Simulation summary

Within GGA-PBEsol, Pt5InAl4 (P4/mmm) is found to have a conventional cell volume of 150.1 Å³ and a number of atoms in the cell of 10.

sodium silver platinum chloride (NaAgPtCl6) (#149) was studied in HSE, where its volume of the unit cell (Z = 1) equals 236.0 Å³.

zinc cadmium sulfide (Zn3CdS4) (#186) was studied in PET-OMat-S (machine-learned potential), where its unit cell volume equals 345.5 Å³ and its number of formula units Z equals 2.

Within HSE, CdInPSe (#160) is found to have a volume of the unit cell (hexagonal axes) of 326.5 Å³, a number of formula units Z of 3 and a volume per atom of 27.21 Å³.

Within optB86b-vdW, the Ba-Ag-Bi compound BaAgBi (#194) is found to have a volume of the conventional unit cell (6 atoms) of 195.4 Å³.

Fe7NiN2 (I4/mmm) was studied in PET-OMat-S (machine-learned potential), where its volume of the conventional unit cell (20 atoms) equals 214.8 Å³.

yttrium aluminum fluoride (YAlF6) (#225) was studied in r²SCAN, where its cell volume (Z = 4) equals 502.4 Å³.

Within GGA-PBEsol, lithium iron fluoride (LiFeF6) (#149) is found to have a unit cell volume of 89.82 Å³ and a number of atoms in the cell of 8.

Pt5Ni (P4/mmm) was studied in AM05, where its unit-cell volume equals 84.96 Å³ and its number of formula units Z equals 1.

Within r²SCAN, PmSc(BO3)2 (#148) is found to have a cell volume (hexagonal axes) of 342.3 Å³, a number of formula units Z of 3 and a volume per atom of 11.41 Å³.

the Hf-V-Fe-W compound Hf4V3Fe3W2 (#166) was studied in GGA-PBEsol, where its unit cell volume (hexagonal axes) equals 1103 Å³ and its number of atoms in the cell equals 72.

beryllium vanadium oxide (BeV2O6) (#3) was studied in HSE, where its volume of the unit cell equals 273.4 Å³ and its number of atoms in the cell equals 18.

Within GGA-PBEsol, PuSbTe (P4/nmm) is found to have a volume of the unit cell of 160.0 Å³ and a number of formula units Z of 2.

Within LAK, Cr3Si-type Nb3Rh is found to have a unit cell volume (Z = 2) of 142.2 Å³.

HgTeO2F4 (P-1) was studied in r²SCAN+rVV10, where its unit cell volume (Z = 1) equals 116.4 Å³.

Zr6Pt7Ga16 (Fm-3m) was studied in r²SCAN, where its volume of the unit cell (Z = 4) equals 1958 Å³.

Within r²SCAN, scandium lead sulfide (Sc2PbS) (#160) is found to have a volume of the conventional unit cell (hexagonal axes, Z = 3) of 256.1 Å³.

Within r²SCAN, francium hafnium zirconium telluride (Fr8HfZrTe8) (#38) is found to have a volume of the unit cell of 1947 Å³, a number of formula units Z of 2 and a volume per atom of 54.09 Å³.

Within rev-vdW-DF2, Si15As16P2S15 (#1) is found to have a cell volume of 1097 Å³ and a number of formula units Z of 1.

the Ba-Zn compound BaZn (#221) was studied in AM05, where its unit-cell volume (2 atoms) equals 64.31 Å³.

Within rVV10, VMo3S7Se (#8) is found to have a unit cell volume (24 atoms) of 447.3 Å³.

Within GGA-PBEsol, radium palladium oxide (Ra2PdO3) (#71) is found to have a conventional cell volume (Z = 2) of 219.3 Å³.

LiZrTa (P63/mmc) was studied in r²SCAN+D3(BJ), where its unit cell volume (Z = 2) equals 106.4 Å³.

Ru2Pd2GeSi3 (#6) was studied in PET-OMat-S (machine-learned potential), where its cell volume V equals 117.3 Å³ and its number of formula units Z equals 1.